Calculated properties

Compound & Space group & Case & Functional & Remark & Result \\
\hline
Lu₄Ca₃O₉ & R3 & - & DFT-r2SCAN & - & closest Lu–O contact distance 2.15 Å; closest Ca–O contact distance 2.29 Å \\
Lu2RhIr & Fm-3m & - & DFT-r2SCAN & - & mean Bader atomic volume of lutetium 13.3 Å^3; mean Bader atomic volume of rhodium 21.8 Å^3; mean Bader atomic volume of iridium 25.7 Å^3 \\
Pt₅Rh₂Fe₂ & Fmmm & - & DFT-r2SCAN & - & product of resistivity and electron mean free path along the least favourable axis 11.7 ×10⁻¹⁶ Ω m²; transport spin polarisation 34 % \\
V₄MoSSe₉ & R3m & v_{Se} (q = 0) center (site 3 of 9), 45 atoms/cell & PBEsol+DMFT & - & highest long-lived on-site d-electron moment in the paramagnetic (PM) phase 0.914 μ_B; max. instantaneous d moment 2.000 μ_B \\
LaOSe & Cmce & - & DFT-HSE06 & - & theoretical minimum direct band gap 2.27 eV; theoretical SOC-corrected band gap 1.38 eV \\
ZrHf₂O₃ & P6̄2m & temperature: 300 & Boltzmann equation in PET-MAD, on a structure that the potential relaxed and DFT didn't & without scattering by electrons & average lattice thermal conductivity at 300 K from the Boltzmann transport equation with a machine-learned potential 27.23 W/(m·K); BTE-calculated κ_latt in the direction of easiest heat flow at 300 K (ML interatomic potential) 28.16 W/(m·K); min. principal κL (300 K, BTE, MLIP) 25.35 W/(m·K); ratio of κL along the most conductive direction to that along the least conductive at 300 K (Boltzmann transport, ML interatomic potential) 1.11; direction-averaged LTC in the isotopically pure limit at 300 K (MLP-based phonon BTE) 28.62 W/(m·K); a-axis lattice thermal conductivity at 300 K (BTE, machine-learned potential) 28.16 W/(m·K) \\
IrErGe & Pnma & - & DFT-r2SCAN & - & blueshift of the highest-frequency Raman-active mode under 1% linear compression 11.5 cm⁻¹ \\
GaTi₁₀Sb₅ & I422 & - & DFT-r2SCAN & - & formation enthalpy -0.6 eV atom⁻¹ \\
ZnSb₂O₄ (zinc antimonite) & P4₂/mbc & (100)-oriented surface & DFT-r2SCAN & - & surface energy 0.4 J/m^2 \\
AlB2-type magnesium diboride & P6/mmm & Ga_{B} center, sublattice concentration 1/48 & optB86b-vdW & - & N(E) within ~0.4 eV of EF 0.227 states/eV per atom \\
Rh₂Ni₇Y₃ & R3̄m & - & DFT-r2SCAN & - & N(EF) 0.90 per eV per atom \\
Ni₁₄VSi & P4/mmm & - & r2SCAN+SOC & - & magnetocrystalline anisotropy K 0.12 MJ/m³; magnetic anisotropy energy (MAE) 0.0096 meV per magnetic atom; μ₀H_a 0.72 T; magnetic hardness parameter √(K/(μ₀M_s²)) 0.93; theoretical maximum energy product 34 kJ/m³; spin magnetization 0.41 T \\